compound, symmetry, method, result
hexagonal YGaO3, "P63cm, #185", r²SCAN, shear modulus 80.1 GPa; Young modulus 208 GPa; ν 0.30; mass per unit volume 5.58 g/cm^3; bulk modulus 170 GPa; universal anisotropy factor AU 0.42
YAlTeO6, "P-31c, #163", r²SCAN, shear modulus 86 GPa; Young modulus 220 GPa
LaTaSi3, "P63/mmc, #194", r²SCAN, shear modulus 82.8 GPa; Young modulus 204 GPa; ν 0.23; mass per unit volume 6.92 g/cm^3; bulk modulus 126 GPa; universal anisotropy factor AU 0.02
ScGaO3, "Pnma, #62", r²SCAN, shear modulus 93.8 GPa; Young modulus 245 GPa; ν 0.30; mass per unit volume 5.40 g/cm^3; bulk modulus 203 GPa; universal anisotropy factor AU 0.41